[GGA-PBEsol] Ba2TlNbO6 in I4/m: static k value = 39.9
[HSE] amorphous HfO2, O vacancy (remark: this method missed its lab check; a learned potential made the glass): standard deviation over sites of the vertical charge transition level above the VBM, charge +1 to +2 = 0.53 eV, standard deviation over sites of the vertical charge transition level above the VBM, charge +1 to 0 = 0.22 eV, standard deviation over sites of the vertical charge transition level above the VBM, charge 0 to +1 = 0.34 eV, standard deviation over sites of the vertical charge transition level above the VBM, charge -1 to 0 = 0.28 eV, standard deviation over sites of the vertical charge transition level above the VBM, charge -2 to -1 = 0.35 eV
[r2SCAN+rVV10] C9H22ClNO6 in P-1: energy above the convex hull = 185 meV atom⁻¹, cohesive energy Ec = 4.16 eV atom⁻¹, mass density = 1.54 g cm⁻³
[r²SCAN] Ru3Ge4Sb3 in Im-3m: mass density = 8.75 g cm⁻³, E_compound − E_competing phases = 102 meV atom⁻¹, cohesive energy Ec = 4.35 eV atom⁻¹